hexagonal germanium(IV) oxide / DFT (PBEsol) / volume of the unit cell 122.6 Å³ / number of formula units Z 3
monoclinic Sn7Ge (space group No. 8) / r2SCAN meta-GGA / volume of the unit cell 538.9 Å³ / number of formula units Z 2 / volume per atom 33.68 Å³
tetragonal Tm2Au2Sn (space group No. 136) / r2SCAN meta-GGA / volume of the unit cell (Z = 4) 445.6 Å³
orthorhombic BaCaHgSb2 (space group No. 36) / r2SCAN meta-GGA / volume of the unit cell (Z = 4) 665.0 Å³
orthorhombic dimagnesium tricarbide (space group No. 58) / DFT (PBEsol) / volume of the unit cell (Z = 2) 124.9 Å³ / volume per atom 12.49 Å³
tetragonal InGaSe3 (space group No. 140) / MACE-MPA-0 (machine-learned potential) (remark: doubtful: it relaxed to a cell whose proportions differ from the given one's by over 8%) / volume of the unit cell 481.4 Å³ / number of atoms in the cell 20
tetragonal ZnHg3S4 (space group No. 121) / MACE-MPA-0 (machine-learned potential) / volume of the unit cell 402.1 Å³ / number of formula units Z 2 / volume per atom 25.13 Å³
rhombohedral vanadium(II) oxide (space group No. 166) / r²SCAN+U / volume of the unit cell (hexagonal axes, 30 atoms) 301.5 Å³
orthorhombic Mo2TeSe3 (space group No. 64) / r²SCAN+D4 / volume of the unit cell 1079 Å³ / number of formula units Z 8 / volume per atom 22.47 Å³
trigonal RuCoRh (space group No. 156) / PET-OMat-S (machine-learned potential) / volume of the unit cell 39.00 Å³ / number of formula units Z 1
zinc blende beryllium telluride / HSE06+D3 / volume of the unit cell (Z = 4) 170.2 Å³ / volume per atom 21.27 Å³
CaAuSi (space group P-6m2) / PET-OMat-S (machine-learned potential) / volume of the unit cell (Z = 1) 66.68 Å³
monoclinic PtIr2CoSi4 (space group No. 6) / DFT-LDA / volume of the unit cell 108.0 Å³ / number of atoms in the cell 8
trigonal LaAgOSe (space group No. 156) / DFT (PBEsol) / volume of the unit cell (Z = 1) 91.34 Å³
NaScSi2O6 pyroxene / r2SCAN meta-GGA / volume of the unit cell (40 atoms) 456.0 Å³ / volume per atom 11.40 Å³
hexagonal Zr2PdPtAl2 (space group No. 187) / r2SCAN meta-GGA / volume of the unit cell (6 atoms) 103.1 Å³